Simulation summary

GGA-PBE gives Al3N2P in P3m1 a cell volume V of 81.33 Å³ and a number of formula units Z of 1.
EAM (force field) predicts that intermetallic MgZrNi2 in Fm-3m has a cell volume V of 256.1 Å³ and a number of atoms in the cell of 16.
GGA-PBE gives the indium gallium phosphide InGa2P3 in P3m1 a cell volume V (6 atoms) of 136.0 Å³ and a volume per atom of 22.67 Å³.
MS2 gives w-InN a cell volume V of 62.09 Å³ and a number of atoms in the cell of 4.
rev-vdW-DF2 gives Ge3TeSe2 in P-3m1 a cell volume V of 142.9 Å³ and a number of atoms in the cell of 6.
GGA-PBEsol predicts that the calcium copper silicide CaCu2Si2 in I4/mmm has a cell volume V of 158.0 Å³, a number of formula units Z of 2 and a volume per atom of 15.80 Å³.
GGA-PBEsol gives sulvanite Cu3VS4 in P-43m a cell volume V of 151.9 Å³ and a number of formula units Z of 1.
vdW-DF3-opt1 gives In2HfSiO7 in Cm a cell volume V of 296.7 Å³, a number of atoms in the cell of 22 and a volume per atom of 13.48 Å³.
RPBE predicts that bcc Ti has a cell volume V (2 atoms) of 35.45 Å³.
optPBE-vdW gives Zr2AuNiCu2In2 in P-4m2 a cell volume V of 139.6 Å³, a number of atoms in the cell of 8 and a volume per atom of 17.45 Å³.
LDA predicts that Ni in Fm-3m has a cell volume V (4 atoms) of 40.09 Å³.
HSE predicts that ZrTiO4 in Pmn21 has a cell volume V of 154.4 Å³ and a number of atoms in the cell of 12.